Calculations on CaB4O7 (space group Pmn21) with DFT-r2SCAN yield a band gap energy E_g at T = 300 K (r2SCAN) of 6.04 eV.
Calculations on NiCoFeO4 (space group Imma, orthorhombic) with r2SCAN+U and HSE06 yield a static ε_r of 9.9.
With DFT-r2SCAN, we obtain for Mg4Al5 (space group P6_3/mmc, hexagonal) a spectral extent of optical hyperbolicity of 0.00 eV and a mean imaginary dielectric constant ε₂ due to interband transitions at wavelengths of 800 to 2500 nm of 65.
With DFT-HSE06, we obtain for BaCaBiH (space group P4/nmm, tetragonal) a calculated direct gap E_g^dir of 1.55 eV, a calculated fundamental gap including spin–orbit effects of 1.01 eV and a calculated min. direct gap (incl. SOC) of 1.06 eV.